Calculated properties

Formula & Symmetry & Theory & Result \\
\hline
Pd$_{2}$FeLa$_{6}$ & #14 & r²SCAN & saturation magnetization 0.046 T; spin polarization ratio at the Fermi level 6 % \\
Cr$_{4}$OF$_{11}$ & #2 & r2SCAN+U & saturation magnetization 0.70 T \\
C$_{7}$H$_{12}$ClCuN$_{5}$O$_{6}$ & #2 & r2SCAN+rVV10 & saturation magnetization 0.039 T \\
Zn$_{2}$RuMg & #123 & r²SCAN & saturation magnetization 0.096 T; spin polarization ratio at the Fermi level -27 % \\